formula & space group & functional & result & measured \\
\hline
PbCuDy & P6$_3$mc, #186 & r2SCAN & Eliashberg coupling constant λ 0.08; percentage of the electron-phonon coupling constant λ from the three lowest branches 20 %; superconducting transition temperature neglecting 4f magnetic moments 0.00 K; T$_c$ (anisotropic gap, no 4f moments) 0.00 K; phonon-enhanced Sommerfeld coefficient 0.91 mJ/(K² mol of formula units); spin-summed density of states at the Fermi energy 0.12 per eV per atom & - \\
Nb3AsTe3 & P63/m & PBEsol+SOC & Eliashberg coupling constant λ 0.22; percentage of the electron-phonon coupling constant λ from the three lowest branches 11 %; critical temperature for superconductivity 0.00 K; superconducting Tc from anisotropic theory 0.00 K; phonon-enhanced Sommerfeld coefficient 6.0 mJ/(K² mol of formula units); spin-summed density of states at the Fermi energy 0.30 per eV per atom & - \\
MoCoP2 & P63/mmc & r2SCAN & Eliashberg coupling constant λ 0.48; percentage of the electron-phonon coupling constant λ from the three lowest branches 43 %; critical temperature for superconductivity 1.3 K; superconducting Tc from anisotropic theory 1.5 K; superconducting transition temperature from the McMillan formula 1.5 K; critical temperature T$_c$ estimated with the Allen–Dynes equation 1.5 K & - \\
Zr$_5$GeSb$_3$ & P6$_3$/mcm, #193 & r2SCAN & Eliashberg coupling constant λ 0.39; percentage of the electron-phonon coupling constant λ from the three lowest branches 8 %; critical temperature for superconductivity 0.25 K; superconducting Tc from anisotropic theory 0.31 K; superconducting transition temperature from the McMillan formula 0.29 K; critical temperature T$_c$ estimated with the Allen–Dynes equation 0.29 K & - \\
Pt$_8$Co & I4/mmm, #139 & PBEsol & EPC constant λ for minority-spin electrons 0.49; transport EPC parameter in the minority spin channel 0.54 & - \\
Al$_2$Li$_3$ & R$\bar{3}$m, #166 & r2SCAN & Eliashberg coupling constant λ 0.28; percentage of the electron-phonon coupling constant λ from the three lowest branches 39 %; critical temperature for superconductivity 0.00 K; superconducting Tc from anisotropic theory 0.00 K; phonon-enhanced Sommerfeld coefficient 2.8 mJ/(K² mol of formula units); spin-summed density of states at the Fermi energy 0.18 per eV per atom & - \\
GaFeRh$_2$ & Fm$\bar{3}$m, #225 & PBEsol & EPC constant λ for minority-spin electrons 1.34; transport EPC parameter in the minority spin channel 1.39 & - \\
epsilon carbide (Fe$_3$C) & - & PBEsol & EPC constant λ for minority-spin electrons 0.78; transport EPC parameter in the minority spin channel 0.79 & - \\
Cr$_2$AgTe$_4$ & Fd$\bar{3}$m, #227 & PBEsol & EPC constant λ for minority-spin electrons 0.20; transport EPC parameter in the minority spin channel 0.20 & - \\
BaMg2GaSi & I4mm & r2SCAN & Eliashberg coupling constant λ 0.26; percentage of the electron-phonon coupling constant λ from the three lowest branches 30 %; critical temperature for superconductivity 0.00 K; superconducting Tc from anisotropic theory 0.00 K; phonon-enhanced Sommerfeld coefficient 4.5 mJ/(K² mol of formula units); spin-summed density of states at the Fermi energy 0.31 per eV per atom & - \\
Sn$_4$AuNi$_2$ & R$\bar{3}$m, #166 & PBEsol+SOC & Eliashberg coupling constant λ 0.30; percentage of the electron-phonon coupling constant λ from the three lowest branches 24 %; critical temperature for superconductivity 0.00 K; superconducting Tc from anisotropic theory 0.00 K; phonon-enhanced Sommerfeld coefficient 8.6 mJ/(K² mol of formula units); spin-summed density of states at the Fermi energy 0.40 per eV per atom & - \\
Sn$_4$Ni$_3$ & C2/m, #12 & r2SCAN & Eliashberg coupling constant λ 0.26; percentage of the electron-phonon coupling constant λ from the three lowest branches 21 %; critical temperature for superconductivity 0.00 K; superconducting Tc from anisotropic theory 0.00 K; phonon-enhanced Sommerfeld coefficient 7.9 mJ/(K² mol of formula units); spin-summed density of states at the Fermi energy 0.38 per eV per atom & - \\
BaRhIn2 & Cmcm & r2SCAN & Eliashberg coupling constant λ 0.38; percentage of the electron-phonon coupling constant λ from the three lowest branches 26 %; critical temperature for superconductivity 0.11 K; superconducting Tc from anisotropic theory 0.14 K; superconducting transition temperature from the McMillan formula 0.13 K; critical temperature T$_c$ estimated with the Allen–Dynes equation 0.13 K & - \\
Fe$_5$B$_3$ & I4/mcm, #140 & PBEsol & EPC constant λ for minority-spin electrons 0.90; transport EPC parameter in the minority spin channel 0.92 & - \\
TbPtSn & Pnma & r2SCAN & Eliashberg coupling constant λ 0.47; percentage of the electron-phonon coupling constant λ from the three lowest branches 17 %; superconducting transition temperature neglecting 4f magnetic moments 0.50 K; T$_c$ (anisotropic gap, no 4f moments) 0.54 K; superconducting transition temperature from the McMillan equation without 4f moments 0.57 K; superconducting T$_c$^AD with 4f magnetism ignored 0.58 K & - \\
Hf$_2$PSe$_2$ & R$\bar{3}$m, #166 & PBEsol+SOC & Eliashberg coupling constant λ 0.39; percentage of the electron-phonon coupling constant λ from the three lowest branches 36 %; critical temperature for superconductivity 0.20 K; superconducting Tc from anisotropic theory 0.22 K; superconducting transition temperature from the McMillan formula 0.23 K; critical temperature T$_c$ estimated with the Allen–Dynes equation 0.23 K & - \\
Ta$_2$Ge & I4/mcm, #140 & PBEsol+SOC & Eliashberg coupling constant λ 0.47; percentage of the electron-phonon coupling constant λ from the three lowest branches 39 %; critical temperature for superconductivity 0.70 K; superconducting Tc from anisotropic theory 0.95 K; superconducting transition temperature from the McMillan formula 0.79 K; critical temperature T$_c$ estimated with the Allen–Dynes equation 0.80 K & Ta2Ge (phase not stated): superconducting temperature 1.6 K \\
CoTa$_4$P & P4/mcc, #124 & PBEsol+SOC & Eliashberg coupling constant λ 0.28; percentage of the electron-phonon coupling constant λ from the three lowest branches 9 %; critical temperature for superconductivity 0.00 K; superconducting Tc from anisotropic theory 0.00 K; phonon-enhanced Sommerfeld coefficient 6.7 mJ/(K² mol of formula units); spin-summed density of states at the Fermi energy 0.37 per eV per atom & - \\
Hf$_3$B$_4$ & Immm, #71 & r2SCAN & Eliashberg coupling constant λ 0.25; percentage of the electron-phonon coupling constant λ from the three lowest branches 21 %; critical temperature for superconductivity 0.00 K; superconducting Tc from anisotropic theory 0.00 K; phonon-enhanced Sommerfeld coefficient 4.8 mJ/(K² mol of formula units); spin-summed density of states at the Fermi energy 0.23 per eV per atom & - \\
Fe5Al2 & R-3m & PBEsol & EPC constant λ for minority-spin electrons 0.37; transport EPC parameter in the minority spin channel 0.39 & - \\
Ga$_2$Sc$_2$Te & R$\bar{3}$m, #166 & PBEsol+SOC & Eliashberg coupling constant λ 0.14; percentage of the electron-phonon coupling constant λ from the three lowest branches 24 %; critical temperature for superconductivity 0.00 K; superconducting Tc from anisotropic theory 0.00 K; phonon-enhanced Sommerfeld coefficient 2.6 mJ/(K² mol of formula units); spin-summed density of states at the Fermi energy 0.20 per eV per atom & - \\
GdRh3B2 & P6/mmm & PBEsol & EPC constant λ for minority-spin electrons 0.76; transport EPC parameter in the minority spin channel 0.80 & - \\
Zn$_5$Fe$_4$ & I4/mmm, #139 & PBEsol & EPC constant λ for minority-spin electrons 0.30; transport EPC parameter in the minority spin channel 0.29 & - \\
cubic intermetallic HoRuGa3 & Pm-3m & r2SCAN & Eliashberg coupling constant λ 0.41; percentage of the electron-phonon coupling constant λ from the three lowest branches 16 %; superconducting transition temperature neglecting 4f magnetic moments 0.27 K; T$_c$ (anisotropic gap, no 4f moments) 0.26 K; superconducting transition temperature from the McMillan equation without 4f moments 0.32 K; superconducting T$_c$^AD with 4f magnetism ignored 0.33 K & - \\